Calculated properties

r2SCAN+rVV10 gives SbO$_2$H$_5$F$_6$ in P$\bar{1}$, No. 2 a unit cell volume of 289.8 Å³ and a number of formula units Z of 2.
r²SCAN predicts that Ba2Ag2AsSb in P-6m2 has a volume of the unit cell of 179.3 Å³, a number of formula units Z of 1 and a volume per atom of 29.88 Å³.
PET-MAD-S 1.6 (machine-learned potential) predicts that ZrTiC in R3m has a volume of the unit cell (hexagonal axes, Z = 3) of 138.7 Å³.
r²SCAN gives TiV$_2$Ni$_4$Pt$_3$ in Cm, No. 8 a volume of the conventional unit cell of 257.2 Å³ and a number of formula units Z of 2.
r2SCAN+rVV10 gives Rb$_4$Ce$_3$InS$_8$ in R$\bar{3}$m, No. 166 a volume of the unit cell (hexagonal axes, 48 atoms) of 1369 Å³.
PBEsol predicts that MoAlGe in I4mm, No. 107 has a unit cell volume (6 atoms) of 89.45 Å³.
r2SCAN+rVV10 gives Ti$_4$PdZn in P4/mmm, No. 123 a conventional cell volume (Z = 1) of 94.98 Å³.
PBE predicts that ZnO in F$\bar{4}$3m, No. 216 has a cell volume V (Z = 4) of 99.27 Å³ and a volume per atom of 12.41 Å³.
PBEsol predicts that Y$_3$BiO in Pm$\bar{3}$m, No. 221 has a unit-cell volume (Z = 1) of 107.2 Å³.
PET-OMAD-S+D3(BJ) (machine-learned potential) gives PbSi$_5$C$_6$ in P3m1, No. 156 a unit cell volume (Z = 1) of 135.4 Å³ and a volume per atom of 11.28 Å³.
r²SCAN gives CaRhNiPb$_2$ in I$\bar{4}$m2, No. 119 a cell volume V of 224.1 Å³ and a number of atoms in the cell of 10.
r²SCAN gives Ca$_2$IrGa$_6$ in C2/m, No. 12 a unit cell volume of 334.8 Å³ and a number of formula units Z of 2.
r²SCAN predicts that UAuSb$_2$ in P4/nmm, No. 129 has a unit cell volume (Z = 2) of 197.8 Å³.
r2SCAN+U predicts that HfMoO$_4$ in C2/m, No. 12 has a volume of the conventional unit cell (Z = 2) of 145.6 Å³.
SevenNet-0 (machine-learned potential) predicts that SnTi$_3$C$_2$Ge$_2$ in Pmm2, No. 25 (remark: doubtful: it relaxed to a cell whose proportions differ from the given one's by over 8%) has a unit cell volume of 148.6 Å³, a number of formula units Z of 1 and a volume per atom of 18.58 Å³.
BEEF-vdW gives TaNbCrRu in P4mm a unit cell volume of 61.74 Å³, a number of atoms in the cell of 4 and a volume per atom of 15.43 Å³.